Calculated properties

formula	symmetry	functional	remark	result
Fe₂Si	P6₃/mmc, hexagonal	MACE-MPA-0 (machine-learned potential)	-	unit cell volume 66.90 Å³; number of atoms in the cell 6; volume per atom 11.15 Å³
CsMgCrF₆	Imma, orthorhombic	r2SCAN+U	-	unit cell volume 543.2 Å³; number of atoms in the cell 36
Sr4CaO5	R-3m	PBE0	-	unit cell volume (hexagonal axes) 492.6 Å³; number of formula units Z 3
CoVO4	Cmmm	PBEsol	-	unit cell volume (Z = 2) 108.4 Å³; volume per atom 9.034 Å³
chalcopyrite CuAlTe₂	-	PBE	-	unit cell volume (Z = 4) 448.6 Å³
TiTaNbIr	F-43m	SevenNet-0 (machine-learned potential)	-	unit cell volume (16 atoms) 264.3 Å³
NiAs₂	C2/c, monoclinic	PBE	-	unit cell volume (12 atoms) 216.2 Å³
Cs₂PoBr₆	P-3m1, trigonal	r2SCAN+rVV10	-	unit cell volume (9 atoms) 328.1 Å³
Ti₃Mn₃Si₂As	P-62m, hexagonal	r2SCAN	-	unit cell volume 132.2 Å³; number of atoms in the cell 9; volume per atom 14.69 Å³
ScNb₂Ni₂O₉	Cmc2₁, orthorhombic	PBE+U	-	unit cell volume (56 atoms) 709.5 Å³; volume per atom 12.67 Å³
CdSnO₃	C2/m, monoclinic	LDA	doubtful: it relaxed to a cell whose proportions differ from the given one's by over 8%	unit cell volume 266.8 Å³; number of formula units Z 4
CsC₂N₂I₃	Pmmn, orthorhombic	r2SCAN+rVV10	-	unit cell volume 485.0 Å³; number of atoms in the cell 16
Cs₄UBr₇	C2/m, monoclinic	r2SCAN+U	-	unit cell volume 1103 Å³; number of atoms in the cell 24; volume per atom 45.97 Å³
Cs₃Y(PO₄)₂	P2₁, monoclinic	r2SCAN	-	unit cell volume 1074 Å³; number of formula units Z 4
Pt₃Zn₃Sn₂	R3m, rhombohedral	PBEsol	-	unit cell volume (hexagonal axes, 24 atoms) 449.8 Å³
ScGaB₂N₄	Amm2, orthorhombic	PBEsol	-	unit cell volume 143.2 Å³; number of formula units Z 2; volume per atom 8.950 Å³
AlGa₃Sb₂As₂	R3m, rhombohedral	MACE-MPA-0 (machine-learned potential)	-	unit cell volume (hexagonal axes) 637.3 Å³; number of formula units Z 3
BiInN₂	P4/mmm, tetragonal	PBEsol	-	unit cell volume (4 atoms) 60.88 Å³
Mo₁₂C	P4/nmm, tetragonal	r2SCAN	-	unit cell volume (Z = 2) 386.1 Å³
Al3Sb2As	P3m1	LDA	-	unit cell volume (6 atoms) 157.9 Å³
TaSeS	Pm, monoclinic	rev-vdW-DF2	-	unit cell volume 245.6 Å³; number of formula units Z 4; volume per atom 20.46 Å³
Y₂PTe	R-3m, rhombohedral	r2SCAN	-	unit cell volume (hexagonal axes, Z = 3) 311.5 Å³
CaSiGeO₅	C2/c, monoclinic	PBEsol	-	unit cell volume (32 atoms) 347.1 Å³
NaMgPd3Pt3AlSi3	Cm	r2SCAN	-	unit cell volume 398.2 Å³; number of atoms in the cell 24